Simulation summary

- HgZnSe2 (P3m1): PET-OMAD-S (machine-learned potential) elastic constant C44 17.67 GPa, Poisson's ratio (Hill average) 0.345, longitudinal speed of sound in a polycrystal 3.410 km/s, transverse speed of sound in a polycrystal 1.660 km/s, elastic Debye temperature 188.8 K
- Ti₂Co₃AlSn (R3m, No. 160): GGA-PBE volume 14.4 Å³ per atom